Simulation summary

Sc2FeCoGa4 (Pm) by DFT (r2SCAN) → Ga 4s orbital occupancy per atom 1.1, centre of gravity of the occupied Ga 4s states with respect to the Fermi energy -6.79 eV, Ga 4p orbital occupancy per atom 2.5, centre of gravity of the occupied Ga 4p states with respect to the Fermi energy -3.11 eV
TcNiSi2 (P4/mmm) by DFT (r2SCAN) → formation energy per atom -0.39 eV/atom
glassy Ni59Ti25Nb9Zr7 by DFT (r2SCAN) (remark: a learned potential made the glass; this method failed its lab check) → thermal conductivity k at 300 K 4.76 W m⁻¹ K⁻¹, charge-carrier thermal conductivity at 300 K 3.99 W m⁻¹ K⁻¹, lattice component of the thermal conductivity at 300 K 0.77 W m⁻¹ K⁻¹
Zr4Ir7Ge6 (Im-3m, No. 229) by DFT (r2SCAN) → G 106 GPa, modulus of elasticity 274 GPa, Poisson's ratio (μ) 0.29, D_calc 13 g/cm3, bulk modulus 214 GPa, universal anisotropy index A^U 0.06
C9H3F5O2 (P-1, No. 2) by r2SCAN+rVV10 → energy above the hull (EAH) 306 meV per atom, cohesive energy of the solid 5.26 eV/atom, D_calc 2.02 g/cm3
apatite-type Sr5(PO4)3Cl by r2SCAN+U, at the excited state's structure → energy separation from the Eu²⁺ 5d level up to the CBM 0.89 eV
low quartz (SiO2), pair made of S substituting for O and Cu in an interstitial position by DFT (r2SCAN) (remark: the host may rearrange around S_O–Cu_i(-1)) → metastable trap level E_t − E_v (−1/0) 4.39 eV
UBiSb (P4/nmm, No. 129) by r2SCAN+rVV10 → partial DOS of U 6d states at E_F per eV and U atom 0.16, partial DOS of U 5f states at E_F per eV and U atom 0.82, partial DOS of Bi 6s states at E_F per eV and Bi atom 0.042, partial DOS of Bi 6p states at E_F per eV and Bi atom 0.28, partial DOS of Sb 5s states at E_F per eV and Sb atom 0.005, partial DOS of Sb 5p states at E_F per eV and Sb atom 0.18
Tm3Pd4Ge4 (Immm) by DFT (r2SCAN) → bare conduction-electron plasma energy E_p 3.13 eV, lowest of the three principal unscreened plasma energies 2.59 eV, lowest bulk plasmon energy 15.75 eV, solar absorptance of an opaque sample 52 %, visible transmittance T_vis at a film thickness of 10 nm 28 %, energy width ΔE of the hyperbolic window 0.00 eV
Mn2PaSe6 (C2/m) by r2SCAN+rVV10 → plasma energy ħω_p 1.31 eV, Fermi velocity v_F (rms) 1.83 ×10⁵ m/s, resistivity–mean free path product (ρλ) 58.0 ×10⁻¹⁶ Ω m², minimum unscreened plasma frequency 0.86 eV, maximum plasma frequency 1.62 eV, resistivity scaling figure of merit ρλ for the best axis 47.0 ×10⁻¹⁶ Ω m²
SrCuInS3 (P21/m, No. 11), Cu-site vacancy, growth conditions most conducive to defect formation by r2SCAN with HSE06 band edges (remark: further charges may be stable) → formation energy ΔE_f with the Fermi level at the center of the bandgap -0.22 eV
vertical HfNI/ZrS3 heterostructure of monolayers by r2SCAN+rVV10 → interfacial binding energy (E_b) 16.05 meV/Å², separation between the two sheets 3.592 Å, interface dipole -0.024 eV
La2Co3NiB4 (C222), double counting: fixed, bands: pbesol, kelvin: 600 by PBEsol+DMFT at 600 K with a fixed double counting → magnetic-ion character at the poorer band edge in DMFT, set to 0 if gapless or if a wide band determines the gap 0.00 %
CsLiMnTe2 (I-4m2, No. 119), Cr substituting for Mn, sublattice concentration 1/5 by r2SCAN+rVV10 (remark: not the ground state) → ΔE_sub 1.11 eV
HfPt4Zn2Ga (P4/mmm, No. 123) by DFT (r2SCAN) → volume-specific absorption cross-section σ_abs/V of a small sphere in H₂O (400–700 nm) 15 μm²/μm³, volume-specific absorption cross-section σ_abs/V of a small sphere in H₂O (700–1350 nm) 6.0 μm²/μm³
Ce2N2Se (P-3m1, No. 164), absolute temperature 300 K by DFT (r2SCAN) → κ_L along a in a single 100 nm grain 9.0 W m⁻¹ K⁻¹, κ_L ∥ b (within one 100 nm grain) 9.0 W m⁻¹ K⁻¹, lattice thermal conductivity along the c axis within a single 100 nm grain 5.3 W m⁻¹ K⁻¹
Sc4AuSnO (Cmcm, No. 63) by DFT (r2SCAN) → average imaginary part of the interband relative permittivity (800–2500 nm) 31
C3H4BrCdN3S (P21/c, No. 14) by r2SCAN + SOC → valence-band spin splitting 0.00 meV, spin-splitting parameter α of the valence band 0.00 eV Å, conduction-band spin splitting 0.00 meV, spin-splitting strength α in the conduction band 0.00 eV Å
Sc4WRu5 (P4/mmm, No. 123) by DFT (r2SCAN) → elastic constant C11 307 GPa, elastic constant C12 113 GPa, elastic constant C13 102 GPa, elastic constant C33 292 GPa, elastic constant C44 67.0 GPa, elastic constant C66 64.2 GPa
Nb2AgC (P63/mmc, No. 194) by DFT (LDA) → atomic volume 14.4 Å³ per atom
güggenite (Cu2MgO3) by DFT (r2SCAN) → average QTAIM charge of Cu 1.11 e, average QTAIM charge of Mg 1.76 e, average QTAIM charge of O -1.33 e
BaSr3Te2Se2 (P4/nmm) by r2SCAN+rVV10 → magnetization M 0.00 μ_B/atom
La4ZnTe3 (Cmmm, No. 65) by r2SCAN+rVV10 → formation energy per atom -1.43 eV/atom
beta-Ga2O3 (C2/m), Ca on Ga's site next to Ge on Ga's site by DFT (r2SCAN) → binding energy of the complex (Ca_Ga× + Ge_Ga• -> (Ca_Ga–Ge_Ga)•, positive means attraction) 0.21 eV, binding energy of the complex (Ca_Ga′ + Ge_Ga• -> (Ca_Ga–Ge_Ga)×, positive means attraction) 0.49 eV
rhombohedral Al4C3 (R-3m, No. 166), Ni substituting for Al, 6c site (0, 0, 0.29), most favorable growth conditions for this defect by r2SCAN with HSE06 band edges → defect formation energy at the valence band maximum (q = 0) 3.50 eV, defect formation energy at the valence band maximum (q = -1) 4.18 eV, defect formation energy at the valence band maximum (q = -2) 5.63 eV, defect formation energy at the valence band maximum (q = -3) 7.77 eV
BiNbO4 (C2, No. 5) by hybrid DFT (HSE06) → calculated bandgap energy 3.68 eV; vs experimental value: BiNbO4 (phase not stated): band gap = 2.6 eV
IrRh2Co2Cu3 (Fmmm, No. 69) by PBEsol+DMFT → largest persistent d-electron local moment in the paramagnet 1.182 μB, max. instantaneous d moment 1.733 μB, quasiparticle mass renormalisation 2.205
Rb2CuICl3 (Aea2, No. 41) by r2SCAN+U+rVV10 → AFM ordering temperature (T_N) 18 K, magnetic transition temperature from mean-field theory (MFT) 42 K, Curie-Weiss temperature θ_CW 42 K, spin-wave bandwidth 43 meV
amorphous As23Se39S38 by r2SCAN+rVV10 (remark: a learned potential made the glass) → material density 3.509 g/cm3, modulus of elasticity 13.4 GPa, average coordination number 2.22, average bond length d_avg 2.301 Å, per-atom formation energy 0.0192 eV/atom
Al0.69Hf0.31O1.204N0.301 glass by r2SCAN+rVV10 (remark: a learned potential made the glass) → material density 5.658 g/cm3, modulus of elasticity 158.597 GPa, average cation coordination number 5.004, average bond length d_avg 1.944 Å, per-atom formation energy -2.951 eV/atom
MnMoN2 (Pbcm, No. 57) by DFT (r2SCAN) → magnetic transition temperature from mean-field theory (MFT) 878 K, Curie-Weiss temperature θ_CW -1530 K, spin-wave bandwidth 106 meV, fastest spin-wave speed 31 km/s, smallest spin wave velocity 14 km/s
K2NiCrSe4 (Fddd, No. 70) by r2SCAN+rVV10 → formation energy per atom -0.85 eV/atom